Calculated properties

Pd2AuSn2 (space group P3m1) by DFT (PBEsol) => volume of the conventional unit cell 95.84 Å³, number of formula units Z 1, volume per atom 19.17 Å³
lutetium(III) selenide (Lu$_2$Se$_3$) (space group R$\bar{3}$c) by PET-MAD-S 1.6 (machine-learned potential) => volume of the conventional unit cell (hexagonal axes, Z = 6) 813.7 Å³
CsRbAg6S4 (space group C2/m) by HISS+SOC => unit-cell volume 772.1 Å³, number of formula units Z 2
Hf$_4$Mo (space group R$\bar{3}$m) by r2SCAN meta-GGA => unit cell volume (hexagonal axes, 15 atoms) 308.8 Å³
MgIr$_2$Al (space group P4/mmm) by r2SCAN meta-GGA => unit cell volume (4 atoms) 56.04 Å³
Cs2Pb2Cl5Br (space group Cmmm) by PET-OMAD-S (machine-learned potential) => unit cell volume (20 atoms) 727.9 Å³, volume per atom 36.39 Å³
In$_5$AlP$_4$Sb$_2$ (space group Cm) by optPBE-vdW => unit cell volume 693.9 Å³, number of atoms in the cell 24
zirconium diselenide (ZrSe$_2$) (space group P$\bar{3}$m1) by vdW-DF2 => cell volume V (Z = 1) 86.49 Å³, volume per atom 28.83 Å³